First-principles data

Within HSE06, Ca2CuO2Br2 (I4/mmm) is found to have a calculated direct band gap of 3.55 eV.
Within HSE06, PtSe2O5 (C2/c, monoclinic) is found to have a calculated direct band gap of 2.40 eV, a bandgap calculated with spin–orbit coupling (SOC) of 2.33 eV and a calculated smallest same-k valence-to-conduction gap with SOC of 2.33 eV.
Within HSE06, Cs2NaMoF6 (Fm-3m, cubic) is found to have a calculated direct band gap of 4.91 eV.
Hg2SbI (P-4m2, tetragonal) (non-spin-polarized) was studied in r2SCAN+rVV10, where its calculated direct band gap equals 0.21 eV.
Experiment gives BiOBr (P4/nmm) a smallest direct gap of 3.0 eV (293 K, optical absorption). PbFCl-type BiOBr (structure from r2SCAN with the rVV10 vdW correction) was studied in B3LYP (remark: it relaxed far from the starting structure), where its calculated direct band gap equals 3.70 eV.
Cs2LaNp3O12 (R-3m) was studied in HSE06, where its calculated direct band gap equals 2.40 eV.
InGa7N8 (P3m1) was studied in HSE06, where its calculated direct band gap equals 1.19 eV, its density equals 6.21 g/cm³ and its decomposition energy (negative if stable) equals 169 meV/atom.
BeCdSi2As4 (I-4, tetragonal) was studied in r2SCANh, where its calculated direct band gap equals 1.97 eV, its bandgap calculated with spin–orbit coupling (SOC) equals 1.83 eV, its density equals 4.66 g/cm³ and its decomposition energy (negative if stable) equals 44 meV/atom.
Rb3WCl2F6 (P-3m1, trigonal) was studied in r2SCAN+U, where its calculated direct band gap equals 2.16 eV and its bandgap calculated with spin–orbit coupling (SOC) equals 2.03 eV.
CsTl2AcCl6 (R3) was studied in HSE06, where its calculated direct band gap equals 5.32 eV, its bandgap calculated with spin–orbit coupling (SOC) equals 4.74 eV and its calculated smallest same-k valence-to-conduction gap with SOC equals 4.95 eV.
Within HSE06, CsK2HgCl5 (Immm, orthorhombic) is found to have a calculated direct band gap of 3.57 eV, a bandgap calculated with spin–orbit coupling (SOC) of 3.16 eV and a calculated smallest same-k valence-to-conduction gap with SOC of 3.55 eV.
Within HSE06+D3, SbAsSe3 (P2_1/c, monoclinic) is found to have a calculated direct band gap of 1.60 eV, a bandgap calculated with spin–orbit coupling (SOC) of 1.31 eV, a density of 5.76 g/cm³ and a decomposition energy (negative if stable) of 23 meV/atom.